Calculated properties

Calculations on YScO3 (space group Pnma) with r2SCAN yield a rms displacement at 298 K (O, a) of 0.077 Å, a rms displacement at 298 K (O, b) of 0.090 Å and a rms displacement at 298 K (O, c) of 0.079 Å. Calculations on tetragonal Cd4ZnSeTe4 (space group I-4m2, tetragonal) with PET-MAD-S 1.6 (machine-learned potential) yield an elastic constant C44 of 20.72 GPa, a Poisson's ratio (Hill average) of 0.335, a longitudinal speed of sound in a polycrystal of 3.300 km/s, a transverse speed of sound in a polycrystal of 1.642 km/s and an elastic Debye temperature of 171.9 K.